Computed values

rhombohedral Sr7Zr(BO3)6 [R-3, rhombohedral]; r2SCAN; mean net atomic charge of Sr from Bader analysis: 1.66 e; mean net atomic charge of Zr from Bader analysis: 2.70 e; mean net atomic charge of B from Bader analysis: 2.39 e; mean net atomic charge of O from Bader analysis: -1.59 e
rhombohedral Ce4Fe3B6 [R-3m, rhombohedral]; r2SCAN; mean net atomic charge of Ce from Bader analysis: 0.99 e; mean net atomic charge of Fe from Bader analysis: -0.27 e; mean net atomic charge of B from Bader analysis: -0.52 e
orthorhombic KBeScSe3 [Cmcm, orthorhombic]; r2SCAN; mean net atomic charge of K from Bader analysis: 0.83 e; mean net atomic charge of Be from Bader analysis: 1.63 e; mean net atomic charge of Sc from Bader analysis: 1.82 e; mean net atomic charge of Se from Bader analysis: -1.43 e
orthorhombic DyPd2Ga [Pnma, orthorhombic]; r2SCAN; mean net atomic charge of Dy from Bader analysis: 1.65 e; mean net atomic charge of Pd from Bader analysis: -0.89 e; mean net atomic charge of Ga from Bader analysis: 0.13 e
tetragonal K2CaZr(C2O4)4·8H2O [I-4, tetragonal]; r²SCAN+rVV10; mean net atomic charge of K from Bader analysis: 0.89 e; mean net atomic charge of Ca from Bader analysis: 1.66 e; mean net atomic charge of Zr from Bader analysis: 2.74 e; mean net atomic charge of H from Bader analysis: 0.62 e; mean net atomic charge of C from Bader analysis: 1.75 e; mean net atomic charge of O from Bader analysis: -1.25 e
monoclinic PuVCl6 [C2/m, monoclinic]; r²SCAN+U+rVV10; mean net atomic charge of Pu from Bader analysis: 2.14 e; mean net atomic charge of V from Bader analysis: 1.70 e; mean net atomic charge of Cl from Bader analysis: -0.64 e
orthorhombic MgNb5Ru6 [Immm, orthorhombic]; r2SCAN; mean net atomic charge of Mg from Bader analysis: 1.59 e; mean net atomic charge of Nb from Bader analysis: 1.15 e; mean net atomic charge of Ru from Bader analysis: -1.22 e
tetragonal Sc2Zr2SbAs [I4mm, tetragonal]; r2SCAN; mean net atomic charge of Sc from Bader analysis: 1.45 e; mean net atomic charge of Zr from Bader analysis: 0.54 e; mean net atomic charge of Sb from Bader analysis: -1.99 e; mean net atomic charge of As from Bader analysis: -1.98 e
rhombohedral La8Ir3Te4Se [R-3m, rhombohedral]; r²SCAN+rVV10; mean net atomic charge of La from Bader analysis: 1.54 e; mean net atomic charge of Ir from Bader analysis: -1.95 e; mean net atomic charge of Te from Bader analysis: -1.27 e; mean net atomic charge of Se from Bader analysis: -1.38 e
tetragonal CrMoO4F [P4/nmm, tetragonal]; r²SCAN+U; mean net atomic charge of Cr from Bader analysis: 2.04 e; mean net atomic charge of Mo from Bader analysis: 2.82 e; mean net atomic charge of O from Bader analysis: -1.03 e; mean net atomic charge of F from Bader analysis: -0.75 e
beta-lithium sulfate; r2SCAN; mean net atomic charge of Li from Bader analysis: 0.91 e; mean net atomic charge of S from Bader analysis: 4.11 e; mean net atomic charge of O from Bader analysis: -1.48 e
rhombohedral Ba3Pd2 [R-3, rhombohedral]; r2SCAN; mean net atomic charge of Ba from Bader analysis: 0.98 e; mean net atomic charge of Pd from Bader analysis: -1.46 e